Computed values

Mg4PdGa3 (Pmm2); r²SCAN; stiffness matrix element C44 55.7 GPa; stiffness matrix element C55 16.7 GPa; stiffness matrix element C66 35.2 GPa
Rb2K3IrO6 (C2/m); r²SCAN; stiffness matrix element C46 -6.0 GPa
Sc3Au2Al (P4/mmm); r²SCAN; stiffness matrix element C11 133 GPa; stiffness matrix element C12 82.5 GPa; stiffness matrix element C13 87.5 GPa; stiffness matrix element C33 132 GPa; stiffness matrix element C44 51.0 GPa; stiffness matrix element C66 67.9 GPa
Sr2PdPt3Zn4 (P-4m2); r²SCAN; stiffness matrix element C11 133 GPa; stiffness matrix element C12 57.2 GPa; stiffness matrix element C13 91.1 GPa; stiffness matrix element C33 136 GPa; stiffness matrix element C44 33.2 GPa; stiffness matrix element C66 25.2 GPa
Ni(NH3)2Cl2 (C2/m); r²SCAN+U+rVV10; stiffness matrix element C11 36.0 GPa; stiffness matrix element C12 23.2 GPa; stiffness matrix element C13 16.3 GPa; stiffness matrix element C22 36.2 GPa; stiffness matrix element C23 20.0 GPa; stiffness matrix element C33 63.0 GPa
gamma-Bi2MoO6; r²SCAN; stiffness matrix element C44 54.4 GPa; stiffness matrix element C55 33.9 GPa; stiffness matrix element C66 66.6 GPa
Tl4Zn3F10 (I4/mmm); r²SCAN (remark: elastically unstable); stiffness matrix element C11 102 GPa; stiffness matrix element C12 47.5 GPa; stiffness matrix element C13 41.9 GPa; stiffness matrix element C33 81.2 GPa; stiffness matrix element C44 -2.1 GPa; stiffness matrix element C66 30.9 GPa
Zr2CN (P4/mmm); r²SCAN; stiffness matrix element C11 485 GPa; stiffness matrix element C12 144 GPa; stiffness matrix element C13 112 GPa; stiffness matrix element C33 529 GPa; stiffness matrix element C44 173 GPa; stiffness matrix element C66 202 GPa
TiAs2 (Pnnm); r²SCAN; stiffness matrix element C44 73.7 GPa; stiffness matrix element C55 85.7 GPa; stiffness matrix element C66 73.7 GPa
AgAu5Si (P4/mmm); r²SCAN; stiffness matrix element C11 166 GPa; stiffness matrix element C12 118 GPa; stiffness matrix element C13 119 GPa; stiffness matrix element C33 178 GPa; stiffness matrix element C44 34.8 GPa; stiffness matrix element C66 23.2 GPa
Sc5GeS5 (C2/m); r²SCAN; stiffness matrix element C11 158 GPa; stiffness matrix element C12 30.8 GPa; stiffness matrix element C13 46.4 GPa; stiffness matrix element C22 205 GPa; stiffness matrix element C23 32.2 GPa; stiffness matrix element C33 171 GPa
Rh4PdPt3 (C2/m); r²SCAN; stiffness matrix element C11 387 GPa; stiffness matrix element C12 198 GPa; stiffness matrix element C13 162 GPa; stiffness matrix element C22 379 GPa; stiffness matrix element C23 194 GPa; stiffness matrix element C33 407 GPa
La3Mg3Al8 (Immm); r²SCAN; stiffness matrix element C44 51.2 GPa; stiffness matrix element C55 50.2 GPa; stiffness matrix element C66 62.8 GPa
BaSr3Pt (Cmc21); r²SCAN+rVV10; stiffness matrix element C11 35.1 GPa; stiffness matrix element C12 7.1 GPa; stiffness matrix element C13 10.3 GPa; stiffness matrix element C22 26.9 GPa; stiffness matrix element C23 6.1 GPa; stiffness matrix element C33 31.3 GPa
HfTiO4 (P2/c); r²SCAN; stiffness matrix element C44 71.0 GPa; stiffness matrix element C55 83.7 GPa; stiffness matrix element C66 84.1 GPa; stiffness matrix element C15 16.8 GPa; stiffness matrix element C25 -36.5 GPa; stiffness matrix element C35 0.6 GPa
Ba2Cu6As5 (I4/mmm); r²SCAN; stiffness matrix element C11 142 GPa; stiffness matrix element C12 26.3 GPa; stiffness matrix element C13 53.7 GPa; stiffness matrix element C33 78.8 GPa; stiffness matrix element C44 28.5 GPa; stiffness matrix element C66 21.7 GPa
Y3Mg3PdZn2 (P-62m); r²SCAN; stiffness matrix element C11 94.6 GPa; stiffness matrix element C12 39.3 GPa; stiffness matrix element C13 56.3 GPa; stiffness matrix element C33 75.4 GPa; stiffness matrix element C44 43.9 GPa
La4PdGa12 (Im-3m); r²SCAN; stiffness matrix element C11 137 GPa; stiffness matrix element C12 44.7 GPa; stiffness matrix element C44 55.9 GPa
InGa2CrS6 (C2/c); r²SCAN; stiffness matrix element C44 45.8 GPa; stiffness matrix element C55 40.7 GPa; stiffness matrix element C66 35.2 GPa; stiffness matrix element C15 3.8 GPa; stiffness matrix element C25 9.3 GPa; stiffness matrix element C35 -9.7 GPa
MnPO4 (P-1); r²SCAN+U; stiffness matrix element C11 79.1 GPa; stiffness matrix element C12 32.1 GPa; stiffness matrix element C13 32.3 GPa; stiffness matrix element C22 137 GPa; stiffness matrix element C23 42.7 GPa; stiffness matrix element C33 248 GPa
MnAl2Se2S2 (C2); r²SCAN and HSE06; stiffness matrix element C46 -0.3 GPa
half-Heusler TmNiSb; r²SCAN; stiffness matrix element C11 214 GPa; stiffness matrix element C12 49.4 GPa; stiffness matrix element C44 59.4 GPa
Y6SiP2S3 (C2/m); r²SCAN; stiffness matrix element C46 -9.1 GPa
K4PbO4 (P-1); r²SCAN; stiffness matrix element C45 -0.9 GPa; stiffness matrix element C46 1.7 GPa; stiffness matrix element C56 -0.2 GPa
YIn5 (Cmmm); r²SCAN (remark: elastically unstable); stiffness matrix element C44 -0.6 GPa; stiffness matrix element C55 22.2 GPa; stiffness matrix element C66 4.0 GPa
alpha-AgVO3; r²SCAN; stiffness matrix element C11 49.7 GPa; stiffness matrix element C12 33.6 GPa; stiffness matrix element C13 46.6 GPa; stiffness matrix element C22 38.4 GPa; stiffness matrix element C23 34.3 GPa; stiffness matrix element C33 110 GPa
GaAl14Ge (Amm2); r²SCAN; stiffness matrix element C11 135 GPa; stiffness matrix element C12 58.4 GPa; stiffness matrix element C13 61.7 GPa; stiffness matrix element C22 133 GPa; stiffness matrix element C23 69.8 GPa; stiffness matrix element C33 131 GPa
Mn3TiO6 (P1); r²SCAN+U; stiffness matrix element C24 -22.0 GPa; stiffness matrix element C25 -27.8 GPa; stiffness matrix element C26 -8.5 GPa; stiffness matrix element C34 4.8 GPa; stiffness matrix element C35 -22.3 GPa; stiffness matrix element C36 -11.2 GPa
Y3Ni7P4 (C2/m); r²SCAN; stiffness matrix element C44 94.6 GPa; stiffness matrix element C55 69.7 GPa; stiffness matrix element C66 96.9 GPa; stiffness matrix element C15 3.4 GPa; stiffness matrix element C25 -2.0 GPa; stiffness matrix element C35 19.7 GPa
Dy6Ni2Sn (Immm); r²SCAN; stiffness matrix element C11 95.2 GPa; stiffness matrix element C12 36.7 GPa; stiffness matrix element C13 51.1 GPa; stiffness matrix element C22 91.7 GPa; stiffness matrix element C23 44.1 GPa; stiffness matrix element C33 95.7 GPa
HfMoGe (Pnma); r²SCAN; stiffness matrix element C11 315 GPa; stiffness matrix element C12 159 GPa; stiffness matrix element C13 101 GPa; stiffness matrix element C22 255 GPa; stiffness matrix element C23 126 GPa; stiffness matrix element C33 355 GPa
Mo8P5 (Pm); r²SCAN; stiffness matrix element C11 364 GPa; stiffness matrix element C12 174 GPa; stiffness matrix element C13 192 GPa; stiffness matrix element C22 373 GPa; stiffness matrix element C23 173 GPa; stiffness matrix element C33 378 GPa